{"formula": "ordered Mg0.5Zn0.5Te", "sg": "No. 160", "xc": "vdW-DF3-opt1", "computed direct band gap [eV]": 1.232}